Task: estimate the PET-OMat-S (machine-learned potential) result for Sc4AlN5 (space group R-3m).
Answer: unit-cell volume (hexagonal axes) 327.5 Å³, number of formula units Z 3 and volume per atom 10.92 Å³

Q: What does DFT (PBEsol) give for Mn2FeSn (space group F-43m) (remark: doubtful)?
A: The unit-cell volume (16 atoms) is 207.9 Å³.

Task: estimate the revPBE+D3 result for cadmoselite (CdSe).
Answer: unit-cell volume 113.0 Å³ and number of atoms in the cell 4

Task: estimate the PW91 result for Ge2Si (space group I4/mmm).
Answer: unit-cell volume (Z = 2) 114.0 Å³